Computed values

Crystal  Space group  Theory  Result
Cu2 Ge2 La3 Rh2 Si2  Immm, No. 71  r²SCAN  interband ε2 (3 eV) 10; interband ε2 (5 eV) 8.1
C6 Mn23  Fm3̄m, No. 225  r²SCAN  interband ε2 (3 eV) 18; interband ε2 (5 eV) 10
Pd3CuSb8  R-3  r²SCAN  interband ε2 (0.5 eV) 57; interband ε2 (0.75 eV) 37; interband ε2 (1 eV) 50; interband ε2 (1.25 eV) 46; interband ε2 (1.5 eV) 44; interband ε2 (2 eV) 34
Ga5 In4 Zn1  C2, No. 5  r²SCAN  interband ε2 (3 eV) 7.1; interband ε2 (5 eV) 1.8
Al5 Cu1 Mo2  P4/mmm, No. 123  r²SCAN  interband ε2 (0.5 eV) 1.9; interband ε2 (0.75 eV) 4.6; interband ε2 (1 eV) 11; interband ε2 (1.25 eV) 14; interband ε2 (1.5 eV) 15; interband ε2 (2 eV) 19
Ag1 Mg4 Pd3  R3̄m, No. 166  r²SCAN  interband ε2 (3 eV) 7.6; interband ε2 (5 eV) 2.9
La1 Pt1 Sb1  P6₃/mmc, No. 194  r²SCAN+rVV10  interband ε2 (3 eV) 13; interband ε2 (5 eV) 8.1
ordered Mg₀.₇₅Zn₀.₂₅Rh  R3̄m, No. 166  r²SCAN  interband ε2 (0.5 eV) 49; interband ε2 (0.75 eV) 26; interband ε2 (1 eV) 15; interband ε2 (1.25 eV) 12; interband ε2 (1.5 eV) 9.4; interband ε2 (2 eV) 9.6
Ag1 Ga2 Mg4  Cmmm, No. 65  r²SCAN  interband ε2 (0.5 eV) 77; interband ε2 (0.75 eV) 54; interband ε2 (1 eV) 30; interband ε2 (1.25 eV) 25; interband ε2 (1.5 eV) 23; interband ε2 (2 eV) 25
ordered Ta₀.₅Nb₂.₅Pt  P4̄m2, No. 115  r²SCAN  interband ε2 (3 eV) 18; interband ε2 (5 eV) 11
La6ON5  C2/m  r²SCAN  interband ε2 (0.5 eV) 0.61; interband ε2 (0.75 eV) 0.17; interband ε2 (1 eV) 0.08; interband ε2 (1.25 eV) 0.07; interband ε2 (1.5 eV) 0.36; interband ε2 (2 eV) 2.5
Pd1 Sc3 Se1  Cmcm, No. 63  r²SCAN  interband ε2 (0.5 eV) 44; interband ε2 (0.75 eV) 34; interband ε2 (1 eV) 31; interband ε2 (1.25 eV) 24; interband ε2 (1.5 eV) 17; interband ε2 (2 eV) 8.5
Au1 Ru1 Te4  P2/m, No. 10  r²SCAN+rVV10  interband ε2 (3 eV) 16; interband ε2 (5 eV) 6.0
Ca6 Pt5  Immm, No. 71  r²SCAN  interband ε2 (3 eV) 5.1; interband ε2 (5 eV) 4.3
Co1 Fe4 V1  P4/mmm, No. 123  r²SCAN  interband ε2 (3 eV) 24; interband ε2 (5 eV) 6.4
ScMgCu2Ga2  P-3m1  r²SCAN  interband ε2 (3 eV) 14; interband ε2 (5 eV) 8.2
Ag1 Cu1 Hf1 Zn1  F4̄3m, No. 216  r²SCAN  interband ε2 (3 eV) 12; interband ε2 (5 eV) 13
LaNb2Ru2  I4/mmm  r²SCAN  interband ε2 (3 eV) 23; interband ε2 (5 eV) 13
MgZr5In3  P63/mcm  r²SCAN  interband ε2 (0.5 eV) 29; interband ε2 (0.75 eV) 25; interband ε2 (1 eV) 24; interband ε2 (1.25 eV) 29; interband ε2 (1.5 eV) 23; interband ε2 (2 eV) 21
As2 Cu2 Se5  C2/m, No. 12  r²SCAN+rVV10  interband ε2 (0.5 eV) 11; interband ε2 (0.75 eV) 8.6; interband ε2 (1 eV) 8.8; interband ε2 (1.25 eV) 8.1; interband ε2 (1.5 eV) 9.1; interband ε2 (2 eV) 8.4
La2 Ni1 Pd1 Sb2  P6̄m2, No. 187  r²SCAN  interband ε2 (0.5 eV) 1.1; interband ε2 (0.75 eV) 3.9; interband ε2 (1 eV) 28; interband ε2 (1.25 eV) 21; interband ε2 (1.5 eV) 24; interband ε2 (2 eV) 16
SrIn4  Cmcm  r²SCAN  interband ε2 (0.5 eV) 119; interband ε2 (0.75 eV) 76; interband ε2 (1 eV) 57; interband ε2 (1.25 eV) 41; interband ε2 (1.5 eV) 26; interband ε2 (2 eV) 14
HfTi2Mn  Immm  r²SCAN  interband ε2 (0.5 eV) 36; interband ε2 (0.75 eV) 34; interband ε2 (1 eV) 31; interband ε2 (1.25 eV) 27; interband ε2 (1.5 eV) 25; interband ε2 (2 eV) 30
Zr4AuZnC2  P-6m2  r²SCAN  interband ε2 (0.5 eV) 57; interband ε2 (0.75 eV) 60; interband ε2 (1 eV) 36; interband ε2 (1.25 eV) 21; interband ε2 (1.5 eV) 16; interband ε2 (2 eV) 7.9
As2 Ca1 Ce1 Pt2  P3̄m1, No. 164  r²SCAN  interband ε2 (0.5 eV) 23; interband ε2 (0.75 eV) 20; interband ε2 (1 eV) 28; interband ε2 (1.25 eV) 26; interband ε2 (1.5 eV) 17; interband ε2 (2 eV) 13
Al1 C2 Zr4  Cmcm, No. 63  r²SCAN  interband ε2 (3 eV) 13; interband ε2 (5 eV) 8.7
C1 Rh3 Sc1  Pm3̄m, No. 221  r²SCAN  interband ε2 (0.5 eV) 20; interband ε2 (0.75 eV) 33; interband ε2 (1 eV) 38; interband ε2 (1.25 eV) 29; interband ε2 (1.5 eV) 18; interband ε2 (2 eV) 28
Ga1 Pt2 Zn1  P4/mmm, No. 123  r²SCAN  interband ε2 (0.5 eV) 16; interband ε2 (0.75 eV) 11; interband ε2 (1 eV) 13; interband ε2 (1.25 eV) 10; interband ε2 (1.5 eV) 9.1; interband ε2 (2 eV) 8.8
Cu1 Hf2 Si4  Cmcm, No. 63  r²SCAN  interband ε2 (0.5 eV) 36; interband ε2 (0.75 eV) 36; interband ε2 (1 eV) 41; interband ε2 (1.25 eV) 31; interband ε2 (1.5 eV) 27; interband ε2 (2 eV) 24
O2 Ta3  Aem2, No. 39  r²SCAN  interband ε2 (0.5 eV) 14; interband ε2 (0.75 eV) 10; interband ε2 (1 eV) 12; interband ε2 (1.25 eV) 15; interband ε2 (1.5 eV) 19; interband ε2 (2 eV) 23
Ca1 Ge2 Zn2  I4/mmm, No. 139  r²SCAN  interband ε2 (3 eV) 21; interband ε2 (5 eV) 7.6
BaAgAu2Ga  I-4m2  r²SCAN  interband ε2 (3 eV) 5.3; interband ε2 (5 eV) 5.0